First-principles data

[r2SCAN+U] PuBaLiBr6 (space group P-31c): field gradient Vzz (Li) = -0.01 ×10²¹ V/m², field gradient's asymmetry (Li) = 0.12, quadrupole coupling size (Li) = 0.0093 MHz, highest NQR line (Li) = 0.0047 MHz, field gradient Vzz (Ba) = -1.18 ×10²¹ V/m², field gradient's asymmetry (Ba) = 0.20
[r2SCAN with HSE06 band edges] Cu2MgSiS4 (space group I-42m), Al on Si's site: unpaired electrons (charge 0) = 1, unpaired electrons (charge -1) = 0.00